Compound; Symmetry; Case; Method; Remark; Result
La4IrAl; F-43m; -; DFT (r2SCAN); -; energy of formation -0.51 eV per atom
Ba₂Zn₃CdO₆; C2, #5; -; DFT (PBEsol); -; "shear modulus (Hill average) 46.96 GPa; Young's modulus (Hill average) 123.8 GPa; highest zone-centre vibration of the computed cell 584.8 cm⁻¹; energy of mixing from BaZn2O3 and BaCd2O3 in the Immm structure 16.60 meV/atom; Poisson's ratio (Hill average) 0.318; longitudinal speed of sound in a polycrystal 5.084 km/s"
ZrV₂Se₄Te₂; P3m1, #156; spins alternating (10-10) planes; r²SCAN+rVV10; -; "density of states within about 0.4 eV of the Fermi level 0.567 states/eV per atom; largest spin moment on one atom 1.440 μB"
silver chromium diselenide (AgCrSe₂); R3m, #160; -; DFT (r2SCAN); -; "mean Bader charge (Ag) 0.45 e; mean Bader charge (Cr) 1.26 e; mean Bader charge (Se) -0.85 e"
Cs₅H₂F₃; C2/m, #12; -; r²SCAN+rVV10; -; "mean Bader basin volume (Cs) 38.0 Å³; mean Bader basin volume (H) 21.8 Å³; mean Bader basin volume (F) 18.2 Å³"
Cu2SiS3; Cmc21; Cu on Si's site; hybrid DFT (HSE06); -; "zero phonon line (electron capture at charge -1) 1.62 eV; relaxation energy (electron capture at charge -1) 0.10 eV; emission peak if radiative (electron capture at charge -1) 1.52 eV; emission width at 300 K (electron capture at charge -1) 0.17 eV"
Zr₅ZnPb₃ (112̄2); P6₃/mcm, #193; -; DFT (r2SCAN); -; surface energy 1.48 J/m²
SrSi₆; Cmcm, #63; -; DFT (r2SCAN); without LO-TO splitting; top optical phonon 433 cm⁻¹
VPd₂Zn; P4/mmm, #123; on the lattice of VPd2Au; DFT (PBEsol); doubtful; electron-phonon coupling constant λ 0.412
W₂Mn₃Si; P6₃/mmc, #194; -; DFT (r2SCAN); metallic, and in good metals electrons carry most of the heat; "bulk over shear modulus 1.61; longitudinal sound speed 6.15 km/s; transverse sound speed 3.59 km/s; mean sound speed 3.98 km/s; Debye temperature 508 K; minimum lattice thermal conductivity 1.4 W/(m K)"
TaNiRhZn; F4̄3m, #216; -; DFT (r2SCAN); -; "interband ε2 (3 eV) 19; interband ε2 (5 eV) 9.8"
SrCaAlGa; F4̄3m, #216; -; DFT (LDA); -; "density of states within about 0.2 eV of the Fermi level 0.547 states/eV per atom; mean Fermi velocity 5.218 10⁵ m/s"
Na3Co2SbO6; C2/m; -; r²SCAN+U; -; "shear modulus 66 GPa; Young's modulus 166 GPa"
CrNbVO₆; P4₂nm, #102; -; hybrid DFT (HSE06); -; calculated band gap 2.21 eV
InGa₂N₃; Cmc2₁, #36; N monovacancy (V_N), site 4a at 0 0.19 0.59; r²SCAN with HSE06 band edges; -; "zero phonon line (electron capture at charge +2) 1.89 eV; relaxation energy (electron capture at charge +2) 0.63 eV; mean phonon energy (electron capture at charge +2) 34 meV; lower bound on the Huang Rhys factor (electron capture at charge +2) 18.3; classical barrier to nonradiative capture (electron capture at charge +2) 0.64 eV; emission peak if radiative (electron capture at charge +2) 1.26 eV"
Mg₂Ga₂O₅; P1̄, #2; -; DFT (r2SCAN); -; "density 4.98 g/cm³; energy above competing phases 39 meV/atom; cohesive energy 5.07 eV/atom"